r2SCAN+U run on UO5As (C2/c) finished: V/N = 16 Å^3/atom
r2SCAN+rVV10 run on FeSe (P2/c) finished: out-of-plane distance between a layer's outermost nuclei = 3.48 Å, single-layer strain on separation from the parent crystal = 0.0 %, repeat distance per layer in the bulk = 6.58 Å, shortest interatomic distance between layers = 3.75 Å
r2SCAN+SOC run on Al3PtCa2 (R-3m), point defect C_i⁰, supercell size: 24 atoms finished: density of states N(E) averaged over approximately EF ± 0.4 eV = 0.407 states/eV per atom
rVV10 run on IF3 (Cmc21), at 1 GPa finished: V/N = 16 Å^3/atom